DFT results

Q: What does a learned potential, Reuss's bound at 300 K, on a structure that the potential relaxed and DFT didn't give for MgMnO2 in R-3m?
A: The Reuss bulk modulus at 300 K by a learned potential is 156.8 GPa.